According to DFT-PBEsol, Ga2AlAsSb2 (P3m1) has a cell volume (Z = 1) of 160.9 Å³.
According to DFT-HSE06, Be2Si3CN4 (Cmc2_1) has a cell volume of 346.8 Å³ and a number of atoms in the cell of 40.
According to DFT-PBE, ScCa2TaO6 (Pmm2) has a cell volume of 135.4 Å³ and a number of formula units Z of 1.
According to DFT-r2SCAN, CaNiGe3 (Cmmm) has a cell volume of 368.2 Å³ and a number of formula units Z of 4.
According to DFT-PBEsol, Mg2TiSnO6 (R3) has a cell volume (hexagonal axes, Z = 3) of 323.3 Å³.
At the DFT-r2SCAN level, SrGaO (P21/m) shows a cell volume of 1370 Å³ and a number of atoms in the cell of 78.
According to MACE-MPA-0+D3(BJ) (machine-learned potential), InNbC2 (P6_3mc) has a cell volume (8 atoms) of 123.2 Å³.
According to r²SCAN+U+rVV10, CoWCl5 (C2221) has a cell volume of 674.2 Å³ and a number of formula units Z of 4.